Simulation summary

Formula	Space group	Method	Result
AgK₃Se₄	Immm	r2SCAN+rVV10	interband part of Im ε(ω) at a photon energy of 3 eV 3.2; interband part of Im ε(ω) at a photon energy of 5 eV 3.1
Ba₃Ga₄Rh₄	I4̄3m	r²SCAN	interband part of Im ε(ω) at a photon energy of 3 eV 13; interband part of Im ε(ω) at a photon energy of 5 eV 5.8
Al₂₀Cr₂Pr	Fd3̄m	r²SCAN	interband part of Im ε(ω) at a photon energy of 0.5 eV 165; interband part of Im ε(ω) at a photon energy of 0.75 eV 137; interband part of Im ε(ω) at a photon energy of 1 eV 96; interband part of Im ε(ω) at a photon energy of 1.25 eV 58; interband part of Im ε(ω) at a photon energy of 1.5 eV 42; interband part of Im ε(ω) at a photon energy of 2 eV 29
YMg2Sb2	P-3m1	r2SCAN+rVV10	interband part of Im ε(ω) at a photon energy of 3 eV 9.8; interband part of Im ε(ω) at a photon energy of 5 eV 11
As₃CTe₄Y₈	R3̄m	r2SCAN+rVV10	interband part of Im ε(ω) at a photon energy of 0.5 eV 7.3; interband part of Im ε(ω) at a photon energy of 0.75 eV 3.3; interband part of Im ε(ω) at a photon energy of 1 eV 3.4; interband part of Im ε(ω) at a photon energy of 1.25 eV 2.6; interband part of Im ε(ω) at a photon energy of 1.5 eV 3.2; interband part of Im ε(ω) at a photon energy of 2 eV 5.9
FeNbTa	I4mm	r²SCAN	interband part of Im ε(ω) at a photon energy of 0.5 eV 55; interband part of Im ε(ω) at a photon energy of 0.75 eV 41; interband part of Im ε(ω) at a photon energy of 1 eV 43; interband part of Im ε(ω) at a photon energy of 1.25 eV 45; interband part of Im ε(ω) at a photon energy of 1.5 eV 40; interband part of Im ε(ω) at a photon energy of 2 eV 29
Cu2MnCr3O8	R-3m	r2SCAN+U	interband part of Im ε(ω) at a photon energy of 3 eV 1.8; interband part of Im ε(ω) at a photon energy of 5 eV 4.4
LaMg2Cu2	I4/mmm	r²SCAN	interband part of Im ε(ω) at a photon energy of 3 eV 7.7; interband part of Im ε(ω) at a photon energy of 5 eV 4.4